DFT results

r²SCAN gives the MnP-type RhSb (011) surface a r²SCAN adsorption energy of H2O of -0.32 eV, a r²SCAN adsorption energy of NH3 of -0.64 eV and a ΔEad(H2O) − ΔEad(NH3) from DFT with r²SCAN of 0.322 eV.
r²SCAN gives the B2 Cd1 Ir5 Mg1 Ni1 (100) surface in Cmmm (slab: large) a r²SCAN adsorption energy of H2O of -0.84 eV, a r²SCAN adsorption energy of NH3 of -1.45 eV and a ΔEad(H2O) − ΔEad(NH3) from DFT with r²SCAN of 0.61 eV.
r²SCAN predicts that the Cr4 Ga1 Ni15 (001) surface in P4/mmm has a r²SCAN adsorption energy of H2O of -0.53 eV.